DFT results

## PrCd(100) on a tetragonal ZrO2(100) substrate
r2SCAN+rVV10 results
remark: this method failed a lab check: work of separation
work of separation W_sep: 1.63 J/m²

## As2Se3(010) on a BAs(110) substrate
r2SCAN+rVV10 results
work of separation W_sep: 0.289 J/m²
minimum interfacial distance: 3.17 Å
interfacial dipole: -0.0458 eV

## WC(10-10) on a La2O2Se(01-11) substrate
r2SCAN+rVV10 results
remark: this method failed a lab check: work of separation
work of separation W_sep: 1.16 J/m²

## C2/c Ta2O5(100) on Pnma Ca2Si(001)
r2SCAN+rVV10 results
work of separation W_sep: 1.38 J/m²
minimum interfacial distance: 2.19 Å
interfacial dipole: 1.81 eV

## rhombohedral Ga2O3(0001) on a Ca2AsI(0001) substrate
r2SCAN+rVV10 results
work of separation W_sep: 0.246 J/m²
minimum interfacial distance: 2.84 Å
interfacial dipole: 0.930 eV

## TiAl(110) on a NaF(100) substrate
r2SCAN+rVV10 results
remark: this method failed a lab check: work of separation
work of separation W_sep: 0.38 J/m²

## Pm-3m CuAu3(100) on Fm-3m ZrN(100)
r2SCAN+rVV10 results
work of separation W_sep: 2.20 J/m²
minimum interfacial distance: 2.80 Å
V_CPD: 2.89 eV

## TaO2(100) on a CuRhO2(11-20) substrate
r2SCAN+rVV10 results
remark: this method failed a lab check: work of separation
work of separation W_sep: 2.60 J/m²

## P212121 KAs(010) on P63/mmc WSe2(0001)
r2SCAN+rVV10 results
work of separation W_sep: 0.226 J/m²
minimum interfacial distance: 3.27 Å
interfacial dipole: -1.60 eV

## CoSi(110) on an AgGaS2(101) substrate
r2SCAN+rVV10 results
remark: this method failed a lab check: work of separation
work of separation W_sep: 1.32 J/m²

## TiSb2(110) on a MgTe(10-10) substrate
r2SCAN+rVV10 results
remark: this method failed a lab check: work of separation
work of separation W_sep: 0.61 J/m²

## TcTe2 bilayer
r2SCAN+rVV10 results
remark: this method failed a lab check: work of separation
ideal work of separation: 0.325 J/m²

## tetragonal HfO2(100) on a DyNiSb(110) substrate
r2SCAN+rVV10 results
work of separation W_sep: 1.99 J/m²
minimum interfacial distance: 2.07 Å
interfacial dipole: -1.36 eV

## BaSb2O6(11-20) on a LuPO4(110) substrate
r2SCAN+rVV10 results
work of separation W_sep: 1.26 J/m²
minimum interfacial distance: 2.02 Å
interfacial dipole: -1.45 eV

## Cd(0001) on an Al-terminated 211 MAX-type Nb2AlC(0001) substrate
r2SCAN+rVV10 results
work of separation W_sep: 1.82 J/m²
wetting angle θ: 0 degrees
interlayer distance at the interface: 2.47 Å

## MgO(100) on a CdZnTe2(001) [zincblende (100)] substrate
r2SCAN+rVV10 results
work of separation W_sep: 0.417 J/m²
minimum interfacial distance: 1.99 Å
interfacial dipole: -1.15 eV

## YF3(111) on a KTbS2(10-11) substrate
r2SCAN+rVV10 results
work of separation W_sep: 0.97 J/m²
minimum interfacial distance: 2.30 Å
interfacial dipole: 0.44 eV

## δ-NbN(100) on a V3Ge(100) substrate
r2SCAN+rVV10 results
work of separation W_sep: 2.96 J/m²
minimum interfacial distance: 1.94 Å
V_CPD: -0.395 eV

## OsAl2(001) on a cubic La2O3(110) substrate
r2SCAN+rVV10 results
work of separation W_sep: 1.47 J/m²
minimum interfacial distance: 1.79 Å
interfacial dipole: 2.37 eV

## Te(10-10) on a HfSiO4(100) substrate
r2SCAN+rVV10 results
work of separation W_sep: 0.400 J/m²
minimum interfacial distance: 3.05 Å
interfacial dipole: -0.889 eV

## Pm-3m ThRh3(110) on Fm-3m CaS(100), fit 2
r2SCAN+rVV10 results
remark: this method failed a lab check: work of separation
work of separation W_sep: 1.92 J/m²

## Cr2AlC(0001) on a Nb2B3(010) substrate
r2SCAN+rVV10 results
work of separation W_sep: 4.75 J/m²
minimum interfacial distance: 2.45 Å
V_CPD: 0.569 eV

## Y4C5(110) on a Cu2HgSiTe4(110) substrate
r2SCAN+rVV10 results
remark: this method failed a lab check: work of separation
work of separation W_sep: 1.36 J/m²

## Ti6O(0001) on an Au(111) substrate
r2SCAN+rVV10 results
work of separation W_sep: 4.51 J/m²
minimum interfacial distance: 2.76 Å
V_CPD: -0.539 eV